At the DFT-PBEsol level, cubic ScTi₃Ru₄ (space group Im-3m, No. 229) shows a density of 8.481 g/cm³, a mean distance to the nearest neighbour of 2.661 Å, a lattice constant a of 6.146 Å, a mean distance from Sc to its 8 nearest neighbours of 2.661 Å and a mean distance from Ti to its 8 nearest neighbours of 2.661 Å.
According to DFT-PBE, tetragonal Mn₃Pt₄Ga (space group P4/mmm, No. 123) has a density of 14.29 g/cm³, an energy above competing phases of 20 meV/atom, a cohesive energy of 5.05 eV/atom and a states at Fermi level of 0.11 per eV per atom.
At the DFT (r2SCAN) level, tetragonal YAcNb₂O₈ (space group I-4, No. 82) shows a density of 6.31 g/cm³, an energy above competing phases of 36 meV/atom and a cohesive energy of 7.01 eV/atom.
According to r2SCAN+rVV10, tetragonal AgZn₂InTe₄ (space group I-42m, No. 121) has a density of 5.85 g/cm³, an energy above competing phases of 10 meV/atom and a cohesive energy of 2.82 eV/atom.
According to r2SCAN+rVV10, trigonal LiC₈I (space group P3, No. 143) has a density of 2.94 g/cm³ and a cohesive energy of 6.72 eV/atom.
At the r2SCAN+rVV10 level, orthorhombic NaCa₂ScS₄ (space group Cmmm, No. 65) shows a density of 2.67 g/cm³, an energy above competing phases of 16 meV/atom and a cohesive energy of 5.00 eV/atom.
According to DFT-PBE, rhombohedral LiGa₂SbO₆ (space group R3, No. 146) has a density of 5.77 g/cm³, an energy above competing phases of 49 meV/atom and a cohesive energy of 4.52 eV/atom.
According to r2SCAN+U, orthorhombic Li₄Fe₃VO₈ (space group Cmm2, No. 35) has a density of 4.36 g/cm³ and an energy above competing phases of 21 meV/atom.